Computed values

ordered AlP₀.₈As₀.₂ (space group I4̄m2) | GFN1-xTB (tight binding) | elastic stiffness constant C44 47.23 GPa | Poisson's ratio (Voigt–Reuss–Hill average) 0.277 | Vickers hardness predicted by an empirical model 5.460 GPa | polycrystalline longitudinal elastic wave velocity vl 6.743 km s⁻¹ | transverse sound velocity vt of the polycrystalline aggregate 3.743 km s⁻¹ | Debye temperature from elastic wave velocities 446.6 K
MgAgNiAl (space group F4̄3m) | DFT (PBEsol) | elastic stiffness constant C44 65.13 GPa | direction-averaged Drude plasma frequency 7.256 eV | ⟨ρλ⟩ (orientational average) 8.457 10⁻¹⁶ Ω m² | Poisson's ratio (Voigt–Reuss–Hill average) 0.334 | polycrystalline longitudinal elastic wave velocity vl 5.191 km s⁻¹ | transverse sound velocity vt of the polycrystalline aggregate 2.592 km s⁻¹
Ti₂Ge₃C₅ (space group P3m1) | PET-MAD-S 1.6 (machine-learned potential) | elastic stiffness constant C44 72.15 GPa | Poisson's ratio (Voigt–Reuss–Hill average) 0.259 | polycrystalline longitudinal elastic wave velocity vl 7.579 km s⁻¹ | transverse sound velocity vt of the polycrystalline aggregate 4.325 km s⁻¹ | Debye temperature from elastic wave velocities 617.9 K
Ag₂CuAsS₄ (space group I4̄2m) | DFT-LDA | elastic stiffness constant C44 27.41 GPa | Poisson's ratio (Voigt–Reuss–Hill average) 0.377 | polycrystalline longitudinal elastic wave velocity vl 4.579 km s⁻¹ | transverse sound velocity vt of the polycrystalline aggregate 2.033 km s⁻¹ | Debye temperature from elastic wave velocities 251.1 K
FeCuSb₂O₆ (space group R3) | PET-OMat-S (machine-learned potential) | elastic stiffness constant C44 30.15 GPa | Poisson's ratio (Voigt–Reuss–Hill average) 0.223 | polycrystalline longitudinal elastic wave velocity vl 4.572 km s⁻¹ | transverse sound velocity vt of the polycrystalline aggregate 2.731 km s⁻¹ | Debye temperature from elastic wave velocities 372.8 K
NbRh3Al2 (space group P4/mmm) | SevenNet-0 (machine-learned potential) | elastic stiffness constant C44 56.80 GPa | Poisson's ratio (Voigt–Reuss–Hill average) 0.401 | polycrystalline longitudinal elastic wave velocity vl 5.745 km s⁻¹ | transverse sound velocity vt of the polycrystalline aggregate 2.335 km s⁻¹ | Debye temperature from elastic wave velocities 324.3 K
Pb₃HgTe₄ (space group P4/mmm) | GFN1-xTB (tight binding) | elastic stiffness constant C44 15.08 GPa | Poisson's ratio (Voigt–Reuss–Hill average) 0.286 | polycrystalline longitudinal elastic wave velocity vl 3.954 km s⁻¹ | transverse sound velocity vt of the polycrystalline aggregate 2.165 km s⁻¹ | Debye temperature from elastic wave velocities 232.4 K
CoIn₂TiO₆ (space group R3) | CHGNet 0.3.0 (machine-learned potential) | elastic stiffness constant C44 36.04 GPa | Poisson's ratio (Voigt–Reuss–Hill average) 0.326 | polycrystalline longitudinal elastic wave velocity vl 4.872 km s⁻¹ | transverse sound velocity vt of the polycrystalline aggregate 2.478 km s⁻¹ | Debye temperature from elastic wave velocities 362.2 K
ordered Sr₀.₅Ca₀.₅AgAs (space group P3̄m1) | DFT (PBEsol) | elastic stiffness constant C44 29.84 GPa | Poisson's ratio (Voigt–Reuss–Hill average) 0.259 | polycrystalline longitudinal elastic wave velocity vl 4.182 km s⁻¹ | transverse sound velocity vt of the polycrystalline aggregate 2.385 km s⁻¹ | Debye temperature from elastic wave velocities 278.0 K
LiAlSnPbO6 (space group R3) | DFT (PBEsol) | elastic stiffness constant C44 65.44 GPa | largest normal-mode wavenumber at the simulation cell's Brillouin-zone center 634.5 cm-1 | mixing energy relative to LiAlPb₂O₆ and LiAlSn₂O₆ in the R3 structure -2.890 meV/atom | Poisson's ratio (Voigt–Reuss–Hill average) 0.237 | polycrystalline longitudinal elastic wave velocity vl 5.577 km s⁻¹ | transverse sound velocity vt of the polycrystalline aggregate 3.273 km s⁻¹
ordered Sr₀.₅Ca₀.₅F (space group R3̄m) | PET-MAD-S 1.6 (machine-learned potential) | elastic stiffness constant C44 28.98 GPa | Poisson's ratio (Voigt–Reuss–Hill average) 0.249 | polycrystalline longitudinal elastic wave velocity vl 5.308 km s⁻¹ | transverse sound velocity vt of the polycrystalline aggregate 3.070 km s⁻¹ | Debye temperature from elastic wave velocities 356.6 K
VFe₂ (space group Fd3̄m) | DFT (PBEsol) (remark: doubtful) | elastic stiffness constant C44 137.9 GPa | maximum atom-resolved spin moment 0.916 μ_B | Poisson's ratio (Voigt–Reuss–Hill average) 0.267 | polycrystalline longitudinal elastic wave velocity vl 6.954 km s⁻¹ | transverse sound velocity vt of the polycrystalline aggregate 3.921 km s⁻¹ | Debye temperature from elastic wave velocities 580.1 K